Computed values

crystal & space group & system & theory & me* [m_0] & experiment \\
\hline
ordered RbNa₀.₅Li₀.₅ZnSe₂ & C222 & - & vdW-DF2 & 0.17 & - \\
CsScS₂ & R3̄m & - & WC & 0.53 & - \\
4H-AgI & P63mc & sheet, 3 layers & r2SCAN+D3(BJ) & 0.32 & - \\
BiGeSbSe4 & R3m & - & r²SCAN & 0.94 & - \\
C24H18Cu2I2N4O3 & C2 & - & r2SCAN+rVV10 & 7.60 & - \\
C12H16FeN2O8 & P-1 & - & r2SCAN+rVV10 & 5.20 & - \\
Sr₃Si₄P₆ & P2₁/m & - & r²SCAN & 0.45 & - \\
alpha-mercuric iodide & P4₂/nmc & - & r2SCAN+rVV10 & 0.22 & HgI2 (phase not stated): electron mass = 0.39 m_e (along c, polaron mass, at 5 K or lower, cyclotron resonance) \\